Simulation summary

When monoclinic La₃PdGe₃ (C2/m) is calculated with DFT-r2SCAN, the total spin moment is 0.00 μB/formula unit.

We ran DFT-r2SCAN on trigonal Na₅Cr₂Nb₃O₁₀ (P3m1) and found that its total spin moment is 0.00 μB/formula unit.

When hexagonal K₂MgSn (P6₃/mmc) is calculated with r2SCAN+rVV10, the total spin moment is 0.00 μB/formula unit.

When orthorhombic FeMn₆Pd (Pmm2) is calculated with DFT-r2SCAN (remark: doubtful; another spin order may be lower), the total spin moment is 8.87 μB/formula unit.

When WSeF2 (P4/mbm) is calculated with r2SCAN+U+rVV10, the total spin moment is 0.00 μB/formula unit.

We ran DFT-r2SCAN on Ti4Mn3Rh (Pmmm) and found that its total spin moment is 1.51 μB/formula unit.

When tetragonal ZrMn₄Si₂ (P4₂/mnm) is calculated with DFT-r2SCAN, the total spin moment is 0.00 μB/formula unit.

When FeCoAlB2 (Amm2) is calculated with DFT-r2SCAN, the total spin moment is 2.17 μB/formula unit.

When monoclinic NaLaNb₄O₁₂ (P2) is calculated with DFT-r2SCAN, the total spin moment is 0.00 μB/formula unit.

We ran DFT (LDA) on Mn2AsBr (R3m) and found that its total spin moment is 0.00 μB/formula unit.

When ZnInGaO4 (R3m) is calculated with DFT-r2SCAN, the total spin moment is 0.00 μB/formula unit.

When CoPt3 (Pm-3m) is calculated with r2SCAN+D3, the total spin moment is 3.06 μB/formula unit.